## AcAlPuO6 (P312)
r2SCAN shifted to the HSE06 gap results
refractive index at long wavelengths: 2.05
electronic permittivity: 4.20
refractive index at 589 nm: 2.13
birefringence at long wavelengths: 0.168
birefringence at 589 nm: 0.217
Abbe number: 14

## C2H3CuN4S (P21/c)
r2SCAN+rVV10 shifted to the HSE06 gap results
refractive index at long wavelengths: 1.99
electronic permittivity: 3.95
refractive index at 589 nm: 2.06
birefringence at long wavelengths: 0.234
birefringence at 589 nm: 0.256
Abbe number: 18

## YAG (Al$_{5}$O$_{12}$Y$_{3}$) (Ia$\bar{3}$d)
r2SCAN shifted to the HSE06 gap results
refractive index at long wavelengths: 1.79
electronic permittivity: 3.21
refractive index at 589 nm: 1.81
Abbe number: 64
onset of direct absorption at 1 per μm: 6.82 eV
computed onset above band gap: 0.56 eV
expt.: refractive index 1.82 (garnet, at 800 nm, 300 K), electronic permittivity 3.5 (garnet)

## Ca2Ti6O11N2 (Cm)
r2SCAN shifted to the HSE06 gap results
refractive index at long wavelengths: 2.26
electronic permittivity: 5.09
refractive index at 589 nm: 2.35
birefringence at long wavelengths: 0.178
birefringence at 589 nm: 0.207
Abbe number: 19